formula  symmetry  theory  result
CsV3O6(SeO3)(TeO3)  P63  r2SCAN  conventional cell volume (Z = 2) 520.9 Å³
KNbO3  Pm-3m  SCAN  conventional cell volume 63.56 Å³; number of atoms in the cell 5
hexagonal MoO$_3$  No. 173  r²SCAN+SOC  conventional cell volume 97.65 Å³; number of formula units Z 2
Co2NbSi  Fm-3m  r2SCAN  conventional cell volume 201.0 Å³; number of formula units Z 4
monoclinic Ca$_2$ZnO$_2$Br$_2$  No. 12  r2SCAN  conventional cell volume 273.1 Å³; number of formula units Z 2
orthorhombic Ti$_5$Ga  No. 65  MACE-MPA-0 (machine-learned potential)  conventional cell volume (12 atoms) 200.3 Å³; volume per atom 16.69 Å³
HfBeGe  P-6m2  PBEsol  conventional cell volume (Z = 1) 43.20 Å³
orthorhombic Pt$_3$Mg  No. 65  r2SCAN  conventional cell volume (Z = 2) 122.0 Å³
RuCo4Al5  P4/mmm  r2SCAN  conventional cell volume 117.0 Å³; number of atoms in the cell 10; volume per atom 11.70 Å³
trigonal TiSi$_2$C$_3$  No. 156  rev-vdW-DF2  conventional cell volume 63.83 Å³; number of atoms in the cell 6; volume per atom 10.64 Å³
trigonal SrMgMnBi$_2$  No. 164  r2SCAN  conventional cell volume (Z = 2) 311.3 Å³
orthorhombic ScAl$_2$N$_3$  No. 36  r2SCAN  conventional cell volume (Z = 4) 276.2 Å³; volume per atom 11.51 Å³
Sn5S2Se2Te  C2/m  PET-OMat-S (machine-learned potential)  conventional cell volume 554.1 Å³; number of formula units Z 2; volume per atom 27.71 Å³
Na2Ti3O7  P21/m  HSEsol  conventional cell volume 282.7 Å³; number of atoms in the cell 24
tetragonal CaNi$_2$SiP$_2$  No. 139  r2SCAN  conventional cell volume (12 atoms) 207.5 Å³; volume per atom 17.29 Å³
orthorhombic Ag$_3$NaS$_2$  No. 72  PBEsol  conventional cell volume (Z = 4) 541.8 Å³
orthorhombic V$_2$Zn$_5$In  No. 21  PBEsol  conventional cell volume (Z = 2) 242.3 Å³
hexagonal Ba$_3$SrTa$_2$O$_9$  No. 194  r2SCAN  conventional cell volume 498.3 Å³; number of atoms in the cell 30; volume per atom 16.61 Å³
tetragonal BaIn$_2$AgZn  No. 107  HSE06  conventional cell volume (Z = 2) 265.2 Å³
Cd2PtAg  P4/mmm  r²SCAN-L  conventional cell volume 73.51 Å³; number of formula units Z 1; volume per atom 18.38 Å³
trigonal Zr$_2$WN$_4$  No. 165  r2SCAN  conventional cell volume (Z = 6) 512.0 Å³
spinel CoCr$_2$O$_4$  -  PBE+U  conventional cell volume 600.9 Å³; number of atoms in the cell 56
tetragonal Al$_3$BN$_2$P$_2$  No. 115  OFR2  conventional cell volume (Z = 1) 103.2 Å³
orthorhombic FeCo  No. 62  HSE06  conventional cell volume (Z = 4) 97.33 Å³
MnB2SnO6  R-3  PBE+U  conventional cell volume (hexagonal axes, Z = 3) 315.6 Å³
tetragonal Al$_2$Te$_5$  No. 87  PBEsol  conventional cell volume 426.7 Å³; number of formula units Z 2; volume per atom 30.48 Å³
trigonal Pb$_2$MgS$_3$  No. 164  r²SCAN0+SOC  conventional cell volume (6 atoms) 139.8 Å³
MnP-type PdSi  No. 62  PBEsol  conventional cell volume 116.7 Å³; number of atoms in the cell 8; volume per atom 14.59 Å³
cubic Hf$_7$Ta$_2$N$_9$  No. 225  r2SCAN  conventional cell volume (Z = 12) 2452 Å³; volume per atom 11.35 Å³
cubic HfAuAl  No. 216  r²SCAN+rVV10  conventional cell volume (Z = 4) 242.0 Å³; volume per atom 20.17 Å³
orthorhombic La$_3$SbO$_3$  No. 62  r2SCAN  conventional cell volume (56 atoms) 1248 Å³
rhombohedral SrHf$_4$(PO$_4$)$_6$  No. 148  r2SCAN  conventional cell volume (hexagonal axes, Z = 3) 1526 Å³; volume per atom 14.53 Å³